Calculated properties

* Eu2OsH6 [Fm-3m]: HSE06 theoretical band gap 2.06 eV
* InSe(0001) [P6_3/mmc]/SrSiO3(11-1) interface: r2SCAN+rVV10 with HSE06 band edges valence offset (film less substrate) 2.58 eV, conduction offset (film less substrate) -2.76 eV
* CsSbSiS4 [P2_1/m]: r2SCAN+rVV10 shifted to the HSE06 gap refractive index at 589 nm (at 3° from c) 2.48, refractive index at 589 nm (along b) 2.59, refractive index at 589 nm (nearly perpendicular to the bc plane) 2.60
* Sr6Ag2Al [Fmmm]: r2SCAN absorption of a small sphere in water (400 to 700 nm) 51 μm²/μm³, absorption of a small sphere in water (700 to 1350 nm) 7.6 μm²/μm³
* Na2Mg(CO3)2 [R-3]: r2SCAN mean on site force constant (Na) 56 N/m, mean on site force constant (Mg) 164 N/m, mean on site force constant (C) 911 N/m, mean on site force constant (O) 398 N/m
* Mn4GaAlC2 [P-6m2], (0001) facet, terminated by Ga over Mn and, on the other side, terminated by Mn over C, Mn and Al: r2SCAN mean surface energy 1.91 J/m², mean tensile surface stress averaged over directions 0.6 N/m
* arsenopyrite-type RuSbS: r2SCAN elastic constant (C46) -22.2 GPa
* ErAsTe [Pnma], (001) facet, terminated by Er over Te, from the bulk band edges: r2SCAN (remark: 4f levels left out) surface electron affinity 4.17 eV